Calculated properties

Q: What does DFT-PBEsol give for tetragonal Fe$_{2}$Ni$_{3}$Ag (P4/mmm)?
A: The minimum optical phonon frequency ω$_{min}$ at the Γ point (imaginary modes negative) is 87.85 cm^-1.

Q: What does DFT (r2SCAN) give for monoclinic Na$_{2}$Np$_{2}$HfS$_{6}$ (C2/m)?
A: The magnetisation μ$_{0M}$ is 0.34 T.

Q: What does r²SCAN+rVV10 give for monoclinic CsAgHgCl$_{4}$ (P2$_{1}$/m)?
A: The Cs-site V$_{zz}$ is -2.27 ×10²¹ V/m², the EFG asymmetry (Cs) is 0.70, the magnitude of the Cs quadrupole coupling constant is 0.188 MHz, the highest ν$_{NQR}$(Cs) is 0.038 MHz and the Ag-site V$_{zz}$ is 4.77 ×10²¹ V/m².

Task: estimate the DFT-PBEsol result for a manganese-for-nickel substitution (MnNi) in tetragonal Zr$_{2}$NiAl$_{8}$ (P4/mmm) (1/4 substitution) (remark: doubtful).
Answer: substitution energy E$_{sub}$ 0.70 eV

Task: estimate the HSE06 with spin-orbit coupling where it matters result for orthorhombic LiZnInAsP (Pmm2).
Answer: electron effective mass 0.10 m_0

Q: What does r²SCAN+D3(BJ) give for Sc4SSeTe4 (Cm, no. 8) (remark: doubtful)?
A: The electron effective mass is 0.60 m_0.

Q: What does DD-RSH-CAM with spin-orbit coupling give for monoclinic Bi$_{2}$MgO$_{4}$ (C2/m)?
A: The calculated energy gap is 3.99 eV.

Task: estimate the DFT (r2SCAN) result for hexagonal FeRh$_{6}$Pt (P$\bar{6}$m2).
Answer: calculated band-gap energy (incl. SOC) 0.00 eV

Task: estimate the DFT (r2SCAN) result for DyPtSb (F-43m).
Answer: occupation n_5p per Sb atom 3.6 and mean energy of the filled antimony 5p states measured from the valence band edge -3.49 eV

Task: estimate the DFT (r2SCAN) result for monoclinic MgSnSiO$_{5}$ (Cc) (remark: doubtful).
Answer: directional harmonic mean hole mass ⟨1/m$_{h}$*⟩⁻¹ 3.350 m_0

Q: What does r²SCAN+rVV10 give for orthorhombic ZnInTe (Amm2)?
A: The mean atomic volume is 27.4 Å³/atom.

Q: What does DFT (r2SCAN) give for monoclinic Gd$_{2}$CoGe$_{2}$ (C2/m)?
A: The rigidity modulus is 59.6 GPa, the Young's modulus (Y) is 145 GPa, the ν is 0.21, the density ρ is 8.44 g/cm^3, the bulk modulus is 83.8 GPa and the universal anisotropy index A^U is 0.20.

Q: What does DFT (r2SCAN) give for Ti5Rh (C2/m) (+3.38% shear strain between [001] and [010])?
A: The calculated energy gap is 0.00 eV.

Task: estimate the DFT (r2SCAN) result for Ti3CrB4 (Pm).
Answer: B–B nearest-neighbor distance 1.79 Å, NN Cr–B separation 2.24 Å and NN Ti–B separation 2.28 Å

Q: What does DFT (r2SCAN) give for orthorhombic BaAuSeF (Cmme) (300 K)?
A: The κ$_{L}$ along a in a single 100 nm grain is 1.2 W m-1 K-1, the lattice thermal conductivity along the b axis within a single 100 nm grain is 1.2 W m-1 K-1 and the lattice contribution to the thermal conductivity along c within one grain of size 100 nm is 0.73 W m-1 K-1.

Task: estimate the DFT (r2SCAN) result for monoclinic Ba$_{6}$ZnRu$_{2}$O$_{12}$ (C2/m).
Answer: elastic tensor component C$_{44}$ 41.4 GPa, elastic tensor component C$_{55}$ 41.4 GPa, elastic tensor component C$_{66}$ 48.1 GPa, elastic tensor component C$_{15}$ 0.4 GPa, elastic tensor component C$_{25}$ 0.0 GPa and elastic tensor component C$_{35}$ 0.0 GPa